Calculated properties

Calculations on (SnO2)0.57(In2O3)0.266(ZnO)0.165 glass with r2SCAN+rVV10 (remark: a learned potential made the glass) yield a specific heat capacity in the harmonic approximation at 100 K of 0.167 J/g·K, a specific heat capacity in the harmonic approximation at 150 K of 0.243 J/g·K, a specific heat capacity in the harmonic approximation at 200 K of 0.302 J/g·K, a specific heat capacity in the harmonic approximation at 250 K of 0.345 J/g·K, a specific heat capacity in the harmonic approximation at 300 K of 0.377 J/g·K and a specific heat capacity in the harmonic approximation at 400 K of 0.416 J/g·K. With r²SCAN, we obtain for Ti59Mo27Pd14 glass (remark: a learned potential made the glass) a specific heat capacity in the harmonic approximation at 500 K of 0.353 J/g·K and a specific heat capacity in the harmonic approximation at 600 K of 0.355 J/g·K. With r2SCAN+rVV10, we obtain for Si0.5B0.22Mg0.18Al0.1O1.207N0.302 glass (remark: a learned potential made the glass) a specific heat capacity in the harmonic approximation at 100 K of 0.261 J/g·K, a specific heat capacity in the harmonic approximation at 150 K of 0.427 J/g·K, a specific heat capacity in the harmonic approximation at 200 K of 0.569 J/g·K, a specific heat capacity in the harmonic approximation at 250 K of 0.688 J/g·K, a specific heat capacity in the harmonic approximation at 300 K of 0.788 J/g·K and a specific heat capacity in the harmonic approximation at 400 K of 0.937 J/g·K. Calculations on amorphous Co65B25Si10 with r²SCAN (remark: a learned potential made the glass) yield a specific heat capacity in the harmonic approximation at 100 K of 0.219 J/g·K, a specific heat capacity in the harmonic approximation at 150 K of 0.326 J/g·K, a specific heat capacity in the harmonic approximation at 200 K of 0.396 J/g·K, a specific heat capacity in the harmonic approximation at 250 K of 0.441 J/g·K, a specific heat capacity in the harmonic approximation at 300 K of 0.472 J/g·K and a specific heat capacity in the harmonic approximation at 400 K of 0.509 J/g·K.